Computed values

orthorhombic ordered Cs0.5Li0.5DyS2 [Cmcm] by r²SCAN+rVV10 (remark: 4f levels left out) → calculated E_g^dir 2.31 eV
monoclinic Sr2IrNbO6 [C2/m] by hybrid DFT (HSE06) → calculated E_g^dir 2.76 eV, calculated electronic band gap E_g with SOC included 2.55 eV, calculated smallest direct gap including spin–orbit coupling (SOC) 2.62 eV
tetragonal Ni2RuIr [I-4m2], Ir-193 Mossbauer data by DFT (r2SCAN) → δ(Ir) relative to metallic Ir 1.10 mm/s
tetragonal La2Y2In2O [I4/mmm] by DFT (r2SCAN) → electronic density of states near the Fermi level (within about 0.2 eV) 0.524 states/eV per atom, G_H 37.43 GPa, Young's modulus (Voigt–Reuss–Hill average) 93.47 GPa, elastic modulus C11 121.4 GPa, elastic modulus C12 47.20 GPa, elastic modulus C13 31.32 GPa
MgAu5Ge [P4/mmm] by DFT (r2SCAN) → ħω_p 6.97 eV, root mean square (RMS) electron velocity on the Fermi surface 10.1 ×10⁵ m/s, resistivity–mean free path product (ρλ) 10.6 ×10⁻¹⁶ Ω m², minimum plasma frequency 6.62 eV, maximum plasma frequency 7.14 eV, electrical resistivity times electron mean free path (ρ·λ) for transport along the best axis 10.2 ×10⁻¹⁶ Ω m²
triclinic C8H20AgBiI5N [P-1] by r²SCAN+rVV10 → average Ag Bader charge 0.32 e, average Bi Bader charge 1.19 e, average C Bader charge 0.11 e, average N Bader charge -0.99 e, average H Bader charge 0.04 e, average I Bader charge -0.45 e
triclinic C16H32Cl2Ga2N2O2 [P-1] by r²SCAN+rVV10 → number of electrons in occupied 4p states per Ga atom 1.1, normalized first moment of the occupied Ga 4p projected density of states about the VBM -3.70 eV, number of electrons in occupied 2p states per C atom 3.0, normalized first moment of the occupied C 2p projected density of states about the VBM -4.43 eV, number of electrons in occupied 2p states per O atom 4.7, normalized first moment of the occupied O 2p projected density of states about the VBM -3.85 eV
RuTaO5 [P2/c] by r²SCAN+rVV10 → magnetic moment 0.0 Bohr magnetons per atom
Ti2Pt2InSb [I-42d], electrons by r²SCAN + spin-orbit coupling (remark: The undoped crystal's own electrons and holes change the coefficient by 10 μV/K or more up to 10¹⁸ per cm³ at 600 K and up to 10¹⁹ at 900 K, and the second set's often at heavier doping and lower temperature too. Those values, of which some even have their sign reversed, hang on the gap, and on giving electrons and holes the same relaxation time) → S (600 K, doping 1e+18 cm⁻³) -715 μV K⁻¹, S (600 K, doping 1e+19 cm⁻³) -546 μV K⁻¹, S (600 K, doping 1e+20 cm⁻³) -351 μV K⁻¹, S (600 K, doping 1e+21 cm⁻³) -171 μV K⁻¹
tetragonal Cs2Sr2AsBi [P4mm] by DFT (r2SCAN) → lattice parameter a 5.623 Å, cell parameter along the c axis 8.715 Å
rhombohedral Cd4Zn3S4Se3 [R3m], neutral vacant Cd site (Va_Cd) (site 1 of 4), 42-atom cell by DFT (r2SCAN) (remark: doubtful: the moment doesn't fit the electron count, so bands are partly filled on this k-mesh) → total spin moment per cell 1 μB, max. atomic spin moment m_s 0.457 μB
tetragonal CsLiCdSe2 [I-4m2] by DFT (PBEsol) → Debye temperature from elastic constants 191.2 K
AlHf2O3 [P21/m] by DFT (r2SCAN) → mass per unit volume 9.03 g/cm^3, energy above the lowest-energy combination of other phases 411 meV/atom, E_coh 6.71 eV/atom, electronic DOS g(E_F) 0.21 per eV per atom
monoclinic Tl3Ba2UTe6 [C2/m] by r²SCAN+rVV10 → valence-band separation E_v1 − E_v2 within the VBM spin channel 0.01 eV
cubic KLaTa2O6 [Fm-3m], F substitutional on O (F_O), 16.7% F by DFT (PBEsol) → electronic density of states near the Fermi level (within about 0.4 eV) 0.333 states/eV per atom
cubic Tb2Ti2O7 [Fd-3m], mobile electrons by hybrid DFT (HSE06) → S (300 K, doping 1e+18 cm⁻³) -545 μV K⁻¹, S (300 K, doping 1e+19 cm⁻³) -349 μV K⁻¹, S (300 K, doping 1e+20 cm⁻³) -170 μV K⁻¹, S (300 K, doping 1e+21 cm⁻³) -83 μV K⁻¹
LiPd2S3 [R-3m] by r²SCAN+rVV10 → E_above_hull 122 meV/atom, E_coh 3.87 eV/atom, mass per unit volume 4.68 g/cm^3
Zr12Co6Sb [Im-3] by DFT (r2SCAN) → density of states at the Fermi energy including spin-orbit interaction 0.96 per eV per atom
rhombohedral Ga2CrVO6 [R3] by r²SCAN+U → magnetisation μ_0M 0.59 T
tetragonal ordered Mg0.5Cd0.5SnAs2 [I-4], O substitutional on As (O_As), in the growth that favours it most by r²SCAN+rVV10 with HSE06 band edges → formation energy ΔE_f with the Fermi level at the center of the bandgap 3.04 eV
Cs2NaGeCl5 [Cmc21] by r²SCAN+rVV10 → heat of formation -1.8 eV/atom
hexagonal Sr5V3O12F [P6_3/m] by DFT (r2SCAN) → shear modulus of elasticity 34.3 GPa, elastic modulus 89.4 GPa, Poisson's ratio σ 0.30, mass per unit volume 4.13 g/cm^3, K 75.6 GPa, Ranganathan–Ostoja-Starzewski anisotropy index 0.16; vs lab value: Young's modulus 120 GPa (single crystal)
Cs3P7 [P41] by r²SCAN+rVV10 → calculated electronic band gap 2.6 eV
4H-SiC [P63mc], Mg on Si's site next to Si on C's site by hybrid DFT (HSE06) → binding energy (positive if bound) for Mg_Si^+ + Si_C^+ + h⁺ → (Mg_Si-Si_C)^3+ 4.20 eV, binding energy (positive if bound) for Mg_Si^0 + Si_C^0 → (Mg_Si-Si_C)^0 1.61 eV, binding energy (positive if bound) for Mg_Si^- + Si_C^0 → (Mg_Si-Si_C)^- 0.82 eV, binding energy (positive if bound) for Mg_Si^2- + Si_C^0 → (Mg_Si-Si_C)^2- -0.40 eV
tetragonal TaNb2Ge2 [P4/mbm] by DFT (r2SCAN) (remark: doubtful: two programs disagree under PBEsol) → Im(ñ) at 589 nm 3.281
orthorhombic CuScOS [P222_1] by hybrid DFT (HSE06) → calculated electronic band gap 2.5 eV
Zr2Co3Zn [R-3m] by DFT (r2SCAN) → average Bader volume of Zr 14.6 Å3, average Bader volume of Co 14.8 Å3, average Bader volume of Zn 14.8 Å3
monoclinic Lu2Y5Ni2 [C2/c], (100) surface by RPBE (remark: on (100), next to Y) → RPBE activation energy for CH4 dissociation from the gas phase 0.77 eV, CH4 dissociation TS energy (RPBE) 0.77 eV, dissociative chemisorption energy of CH4 with fragments on neighbouring sites at the RPBE level -0.78 eV
orthorhombic SnSe [Pnma], +4.5% shear strain between [100] and [001] by SG4 → hole effective mass (harmonic mean over directions) 0.275 m_0; vs lab value: unstrained SnSe (orthorhombic, distorted NaCl, Pnma): hole mass 0.15 m_e
monoclinic Tl3SBr [C2/m] by r²SCAN+rVV10 → electric field gradient (EFG) V_zz at sulfur nuclei -2.29 ×10²¹ V/m², sulfur electric field gradient (EFG) asymmetry parameter 0.75, magnitude of C_Q(S) 3.84 MHz, highest nuclear quadrupole resonance frequency of sulfur 2.09 MHz, electric field gradient (EFG) V_zz at bromine nuclei -2.78 ×10²¹ V/m², bromine electric field gradient (EFG) asymmetry parameter 0.59
monoclinic GaPoBr [P2_1/c] by r²SCAN+rVV10 → E_above_hull 20 meV/atom, E_coh 2.88 eV/atom, mass per unit volume 6.07 g/cm^3, SOC-corrected formation energy -0.514 eV/atom
cubic NbMn4Pt [F-43m] by DFT (r2SCAN) → absolute local spin moment on Mn including SOC 2.92 μB, absolute local spin moment on Pt including SOC 0.16 μB